DFT results

- D022 Pd3Ta: MACE-MPA-0 (machine-learned potential) conventional cell volume (8 atoms) 124.3 Å³
- NbVS2Se2 (P-3m1): rev-vdW-DF2 conventional cell volume (6 atoms) 115.5 Å³
- Nb4Ba5O15 (P-3m1): r²SCAN conventional cell volume (24 atoms) 345.8 Å³
- Rb4In2S5 (P-1): r²SCAN conventional cell volume (22 atoms) 707.7 Å³
- Sc11Ga20RuO48 (F222): r²SCAN conventional cell volume (Z = 4) 3427 Å³
- tetragonal scheelite BVO: r2SCAN+rVV10 conventional cell volume 301.7 Å³, number of atoms in the cell 24
- AuCu3-type In3Y: PBEsol conventional cell volume (4 atoms) 95.26 Å³
- Ca4Tl2O5 (P-3m1): r2SCAN+rVV10 conventional cell volume (Z = 1) 175.7 Å³
- CoFe (Pnma): r2SCAN+rVV10 conventional cell volume (8 atoms) 91.15 Å³, volume per atom 11.39 Å³
- HfMn3 (I4mm): r²SCAN conventional cell volume (8 atoms) 128.6 Å³
- Tm2PrK3Te6 (C2/m): r2SCAN+rVV10 conventional cell volume (Z = 2) 843.8 Å³
- Ga3InP4 (Pm): GFN1-xTB (tight binding) conventional cell volume 185.2 Å³, number of formula units Z 1